crystal	symmetry	functional	result
Cl$_2$I$_4$In$_2$U	C2/m	r2SCAN+rVV10	volume of the unit cell 676.8 Å³; number of formula units Z 2
AsIn$_4$P$_2$Sb	P$\bar{4}$m2	MACE-MPA-0 (machine-learned potential)	volume of the unit cell 236.5 Å³; number of formula units Z 1
Li$_7$O$_6$Ta	R3	MACE-MPA-0+D3(BJ) (machine-learned potential)	volume of the unit cell (hexagonal axes, 42 atoms) 386.8 Å³
As$_2$In$_3$P	C222	DFT-PBEsol	volume of the unit cell 654.8 Å³; number of atoms in the cell 24
β-GaSe	P6$_3$/mmc	r2SCAN+D4	volume of the unit cell (Z = 4) 197.5 Å³
gamma-InSe	-	r2SCAN+rVV10	volume of the unit cell (hexagonal axes) 354.2 Å³; number of formula units Z 6
Er2Ni2In	P4/mbm	DFT-r2SCAN	volume of the unit cell 190.7 Å³; number of formula units Z 2
orthorhombic NiO$_3$Y perovskite	-	CHGNet 0.3.0 (machine-learned potential)	volume of the unit cell (20 atoms) 221.5 Å³